Simulation summary

LuSbTe in I4/mmm by PBEsol (remark: without LO-TO splitting) => highest Γ-point phonon frequency 132 cm-1
SrAg6F8 in R-3 by r²SCAN (remark: without LO-TO splitting) => highest Γ-point phonon frequency 366 cm-1